With HISS+SOC, we obtain for Al$_6$P$_2$AsSb$_3$ [P3m1] a cell volume V of 298.4 Å³ and a number of formula units Z of 1.

Calculations on InTbSiO$_5$ [C2/c] with DFT-r2SCAN yield a cell volume V (64 atoms) of 789.1 Å³.